Calculated properties

* KPuGeO5 [C2/c]: DFT (r2SCAN) energy above hull (E_hull) 65 meV per atom, E_coh 5.19 eV per atom, mass density 5.83 g cm⁻³, ΔHf (incl. SOC) -2.461 eV per atom
* inverse spinel NiFe2O4 [Imma]: PBE0 magnetic moment per atom 0.3 μB per atom; vs measured: NiFe2O4 (inverse spinel, Fd-3m): saturation moment per atom = 0.329 μB (0 K)
* monoclinic intermetallic SrMg9Ag3 (130) surface [C2/m, No. 12]: DFT (r2SCAN) surface formation energy 0.8 J m-2
* orthorhombic BaSrGa4O8 (barium strontium gallium oxide) [Imm2, No. 44], Sn substituting for Ga, site fraction 1/8: r2SCAN0 calculated maximum bandgap in the neighbourhood of the Fermi energy 2.817 eV, calculated E_LUMO − E_HOMO 2.139 eV, cell spin magnetic moment 1 Bohr magnetons, largest atomic spin magnetic moment 0.160 Bohr magnetons
* orthorhombic LiSrBS3 [Pnma, No. 62]: DFT (r2SCAN) mean Bader charge on lithium atoms 0.90 e, mean Bader charge on strontium atoms 1.57 e, mean Bader charge on boron atoms 1.70 e, mean Bader charge on sulfur atoms -1.39 e
* cubic double perovskite Sr2MgTeO6 [Fm-3m, No. 225]: DFT (r2SCAN) electron density-of-states effective mass 0.40 mₑ, NC (300 K) 6.4e+18 cm⁻³, E_CB2 − E_CB1 2.60 eV, effective mass of holes 1.9 mₑ, hole DOS effective mass 5.5 mₑ, valence band effective density of states Nv at 300 K 3.2e+20 cm⁻³
* rhombohedral CdPbTe2 (cadmium lead telluride) [R3m, No. 160]: vdW-DF2 ΔEf -0.4 eV per atom
* CrB-type tantalum monoboride: r2SCAN+SOC (remark: The undoped crystal's own electrons and holes change the coefficient by 10 μV/K or more up to 10²¹ per cm³ at 300 K, up to 10²¹ at 600 K and up to 10²¹ at 900 K, and the second set's often at heavier doping and lower temperature too. Those values, of which some even have their sign reversed, hang on the overlap, and on giving electrons and holes the same relaxation time. r2SCAN can close a real gap. HSE06 gives these bands no gap) undoped Seebeck coefficient at 300 K -13 μV/K, undoped Seebeck coefficient at 600 K -25 μV/K, undoped Seebeck coefficient at 900 K -34 μV/K